Computed values

bilayer CrP2S7 by r2SCAN+rVV10 => out-of-plane interlayer stiffness 32.0 GPa/nm, tangential interface stiffness (K_t) 6.8 GPa/nm, interlayer gap between outermost atomic planes 2.689 angstrom
bilayer hexagonal boron nitride by r2SCAN+rVV10 => out-of-plane interlayer stiffness 101 GPa/nm, tangential interface stiffness (K_t) 16.0 GPa/nm, interlayer gap between outermost atomic planes 3.30 angstrom
bilayer Nb4Co2PdSe12 by r2SCAN+rVV10 => out-of-plane interlayer stiffness 66.8 GPa/nm, tangential interface stiffness (K_t) 17.5 GPa/nm, interlayer gap between outermost atomic planes 1.33 angstrom